| formula | space group | theory | result |
|---|---|---|---|
| CaMg2Sb2 | I4/mmm | PET-OMat-S (machine-learned potential) | unit cell volume (10 atoms) 283.3 Å³; volume per atom 28.33 Å³ |
| CsVOBr4 | C2 | HSE06 | unit cell volume 489.5 Å³; number of formula units Z 2 |
| CuPdTe2 | C2/m | r2SCAN | unit cell volume (Z = 4) 362.9 Å³ |
| Ga2TeSe | P3m1 | MACE-MPA-0+D3(BJ) (machine-learned potential) | unit cell volume (8 atoms) 214.9 Å³; volume per atom 26.86 Å³ |
| CaPtAl2 | R3m | r2SCAN | unit cell volume (hexagonal axes, Z = 3) 257.4 Å³ |
| Ag2Pt3Cu3 | R-3m | r2SCAN | unit cell volume (hexagonal axes, 24 atoms) 348.8 Å³; volume per atom 14.53 Å³ |
| full-Heusler LiIrGa2 | - | r2SCAN+rVV10 | unit cell volume 217.0 Å³; number of atoms in the cell 16 |
| La4SnTe4 | C2/m | PET-OMAD-S (machine-learned potential) | unit cell volume 691.0 Å³; number of formula units Z 2; volume per atom 38.39 Å³ |
| Hf (hafnium) | Fm-3m | LAK | unit cell volume 94.51 Å³; number of atoms in the cell 4; volume per atom 23.63 Å³ |
| Li2Nb4O11 | C2/m | r2SCAN+rVV10 | unit cell volume 445.4 Å³; number of atoms in the cell 34; volume per atom 13.10 Å³ |
| HfSiS4 | I41/amd | HSE06 | unit cell volume (24 atoms) 495.1 Å³ |
| SnH2Br2 | C2/c | HSE06+D3 | unit cell volume (Z = 8) 1022 Å³ |
| Mg3BeAl4Si4C9 | Cmcm | LDA | unit cell volume 863.5 Å³; number of formula units Z 4; volume per atom 10.28 Å³ |
| Hf3WO8 | Immm | SevenNet-l3i5 (machine-learned potential) | unit cell volume (24 atoms) 304.9 Å³ |
| ReVS3Se | P3m1 | SCAN+rVV10 | unit cell volume 105.3 Å³; number of formula units Z 1 |
| Ru2RhNiAl4 | Cmmm | PBEsol | unit cell volume (16 atoms) 205.9 Å³; volume per atom 12.87 Å³ |
| Y5BTe4 | I4 | r2SCAN+rVV10 | unit cell volume 545.8 Å³; number of atoms in the cell 20 |
| B1 aluminum antimonide | - | PBEsol | unit cell volume 184.4 Å³; number of formula units Z 4 |
| Au3CuCl4 | I-42m | PET-OMat-S (machine-learned potential) | unit cell volume (16 atoms) 402.9 Å³ |
| PtNi3Sn2Si2 | Pm | SevenNet-l3i5 (machine-learned potential) | unit cell volume (Z = 1) 121.9 Å³; volume per atom 15.24 Å³ |
| Ca3CoMnO6 | R-3c | PET-OMat-S+D3(BJ) (machine-learned potential) | unit cell volume (hexagonal axes) 763.8 Å³; number of atoms in the cell 66 |
| K5H4F | R-3m | vdW-DF | unit cell volume (hexagonal axes) 689.0 Å³; number of atoms in the cell 30 |
| K3LiMg2Ge2O8 | Pca21 | r2SCAN+rVV10 | unit cell volume 926.1 Å³; number of formula units Z 4 |
| Y2In2SeS5 | Cm | rev-vdW-DF2 | unit cell volume 517.2 Å³; number of formula units Z 2 |
| Zr2TiAu4 | I4/mmm | r2SCAN | unit cell volume 260.7 Å³; number of atoms in the cell 14 |
| Fe3Al2B2 | Cmmm | SevenNet-l3i5 (machine-learned potential) | unit cell volume 136.1 Å³; number of formula units Z 2 |
| ZnSe2 (zinc diselenide) | P-421m | HSE06 | unit cell volume (Z = 2) 171.9 Å³; volume per atom 28.65 Å³ |
| Lu12Ni5Pd2 | Imm2 | r2SCAN | unit cell volume (Z = 2) 822.7 Å³ |
| cubic antiperovskite Ca3NBi | - | PBEsol | unit cell volume 113.6 Å³; number of formula units Z 1 |
| Al4CN2O | I-42m | PET-OMAD-S (machine-learned potential) | unit cell volume (Z = 2) 173.6 Å³ |
| SnC (tin carbide) | C2/m | PET-OMAD-S (machine-learned potential) | unit cell volume (16 atoms) 265.5 Å³ |
| BiSnSe | P-3m1 | r2SCAN+rVV10 | unit cell volume (6 atoms) 185.0 Å³ |